crystal, symmetry, system, method, remark, result
CdAlAsSe, No. 160, -, r2SCAN, -, temperature derivative of the conduction band minimum energy at 300 K without thermal expansion -0.19 meV/K; CBM ZPR (fixed lattice) -24 meV; conduction band edge shift at 300 K (fixed lattice) -69 meV
MoCu3Ga3, No. 146, -, r2SCAN, -, E_form 0.12 eV atom⁻¹
Fe3NiAs8, No. 10, -, r2SCAN + spin-orbit coupling, -, magnetocrystalline anisotropy energy per unit volume 0.078 MJ/m³; MCA energy 0.030 meV per magnetic atom
Bi2OS2, Cmc21, -, HSE06 + spin-orbit coupling, -, "intrinsic σ/τ along the a axis at 900 K 0.0018 ×10¹⁸ per Ω m s; intrinsic electrical conductivity in the b direction divided by the relaxation time at 900 K 0.0022 ×10¹⁸ per Ω m s; conductivity-to-relaxation-time ratio (undoped, c direction, 900 K) 0.0012 ×10¹⁸ per Ω m s"
ordered Ta0.5Nb0.5N, No. 38, -, BEEF-vdW, -, density of states within about 0.4 eV of the Fermi energy 0.199 states/eV per atom; mixing enthalpy with respect to P63/mmc NbN and P63/mmc TaN -6.064 meV atom⁻¹
Bi2GeTe4, No. 166, -, r2SCAN + spin-orbit coupling, "The undoped crystal's own electrons and holes change the coefficient by 10 μV/K or more up to 10¹⁹ per cm³ at 300 K, up to 10²⁰ at 600 K and up to 10²⁰ at 900 K, and the second set's often at heavier doping and lower temperature too. Those values hang on the gap, and on giving electrons and holes the same relaxation time. r2SCAN usually makes a gap too narrow. HSE06 gives these bands a gap of 0.07 eV", undoped Seebeck coefficient at 600 K in the density-of-states scattering model -41 μV K⁻¹; undoped Seebeck coefficient at 900 K in the density-of-states scattering model -32 μV K⁻¹
Nb2NiSe2S4, No. 12, 300 K, r2SCAN+rVV10, -, "κ_L,a 2.5 W m⁻¹ K⁻¹; phonon thermal conductivity along b 30 W m⁻¹ K⁻¹; κ_L,c 12 W m⁻¹ K⁻¹"
Ca6ZrSe8, No. 225, -, PET-MAD-S 1.6 (machine-learned potential), -, frequency of the lowest Γ-point optical mode (negative values denote imaginary frequencies) 77.93 cm-1
Ca2PtB10, Pbam, -, r2SCAN, -, bandgap calculated with spin–orbit coupling (SOC) 0.00 eV
Ba3CeU2O9, No. 156, -, r2SCAN+U, -, atomic volume 18.0 Å3/atom
CsK2Fe3(P2O7)2Cl, No. 2, -, r2SCAN+U and HSE06, -, frequency of the highest polar LO mode 1249 cm-1
Ca3AlAs3, Pnma, electrons, HSE06 + spin-orbit coupling, -, "Seebeck coefficient (1e+18 cm⁻³ doping, 300 K) -410 μV K⁻¹; Seebeck coefficient (1e+19 cm⁻³ doping, 300 K) -218 μV K⁻¹; Seebeck coefficient (1e+20 cm⁻³ doping, 300 K) -71 μV K⁻¹"
K2MgNpO6, No. 225, -, r2SCAN, -, K 3p orbital occupancy per atom 6.0; centre of gravity of the occupied K 3p states with respect to the Fermi energy -11.38 eV; Np 6d orbital occupancy per atom 1.8; centre of gravity of the occupied Np 6d states with respect to the Fermi energy -3.28 eV; Np 5f orbital occupancy per atom 3.6; centre of gravity of the occupied Np 5f states with respect to the Fermi energy -2.28 eV
NiZrTe2, No. 164, -, r2SCAN, -, volumetric mass density 7.76 g/cc; cohesive energy E_c 4.35 eV atom⁻¹; density of states at the Fermi level 0.31 per eV per atom
Rb3Cd2MnF9, No. 164, -, r2SCAN+U, -, CBM effective mass 0.49 m_e
Ba(BrO3)2·H2O, C2/c, -, r2SCAN, -, atomic volume 14.4 Å3/atom
TaSn3Te8, No. 164, -, r2SCAN+rVV10, -, calculated band-gap energy 0.00 eV
SrFe3(P2O7)2, No. 14, 600 K, r2SCAN+U, -, median phonon MFP for thermal transport 11 nm; median heat-carrier speed 3.1 km s⁻¹; thermal-conductivity-weighted median phonon lifetime 3.3 ps
La2MoO6, No. 14, -, r2SCAN, -, F_vib including zero-point energy at 50 K 59 meV atom⁻¹; F_vib including zero-point energy at 100 K 57 meV atom⁻¹; F_vib including zero-point energy at 200 K 45 meV atom⁻¹; F_vib including zero-point energy at 298 K 25 meV atom⁻¹; F_vib including zero-point energy at 600 K -74 meV atom⁻¹; F_vib including zero-point energy at 1000 K -260 meV atom⁻¹
Ba2Sn3O8, C2/m, -, HSE06, -, calculated band-gap energy 3.91 eV
MgCu2In, Fm-3m, "(110) surface, 11.1 Å film", HSE06, -, density of states within about 0.2 eV of the Fermi energy 0.253 states/eV per atom
Mn4(PO4)3, No. 2, -, r2SCAN+U, -, average net Bader charge per Mn atom 1.67 e; average net Bader charge per P atom 3.88 e; average net Bader charge per O atom -1.53 e
LaPd4Cu2Al, R-3m, -, r2SCAN, -, worst-axis ρ_0λ 14.9 ×10⁻¹⁶ Ω m²
ordered K0.5Na0.5CdBi, No. 99, -, HSE06, -, shear modulus (VRH average) 9.83 GPa; Young's modulus (Voigt–Reuss–Hill average) 25.19 GPa; C11 53.83 GPa; C12 8.77 GPa; C13 11.79 GPa; C33 19.34 GPa
La2NiTiO6, No. 14, -, r2SCAN+U, -, bulk modulus K 168 GPa
MoCr5Si2, No. 115, -, r2SCAN, -, "absorption cross section per particle volume (C_abs/V) for a small sphere immersed in water, 400 to 700 nm 9.2 μm²/μm³; absorption cross section per particle volume (C_abs/V) for a small sphere immersed in water, 700 to 1350 nm 3.3 μm²/μm³"
Ti3CuC, Cmcm, -, r2SCAN, -, elastic stiffness constant C44 80.3 GPa; elastic stiffness constant C55 87.7 GPa; elastic stiffness constant C66 72.8 GPa
ordered NaCdAs0.5P0.5, No. 115, -, r2SCAN, -, calculated band-gap energy 0.25 eV
BaNi2S3, No. 92, -, r2SCAN, -, bulk modulus K 58 GPa
La3B2, R-3, -, r2SCAN, -, volumetric mass density 5.96 g/cc; cohesive energy E_c 4.97 eV atom⁻¹; density of states at the Fermi level 0.98 per eV per atom
GdCuO3, No. 167, -, r2SCAN, -, Gd 5d orbital occupancy per atom 1.2; mean energy of the filled gadolinium 5d states measured from the valence band edge -3.33 eV; Gd 4f orbital occupancy per atom 7.1; mean energy of the filled gadolinium 4f states measured from the valence band edge -3.32 eV; Cu 3d orbital occupancy per atom 8.9; mean energy of the filled copper 3d states measured from the valence band edge -3.74 eV
TiW3, No. 225, "(110) face, 11.1 Å thick", LDA, doubtful: it includes the strain energy of another functional's geometry, surface energy γ 3.22 J m⁻²